Zr5N4 [I4/m] was studied in PET-MAD corrected by r2SCAN, by thermodynamic integration, where its melting point equals 3188 K, its heat of fusion by a potential corrected by DFT equals 470.7 kJ/mol and its change of volume on melting by a potential corrected by DFT equals 16.6 %.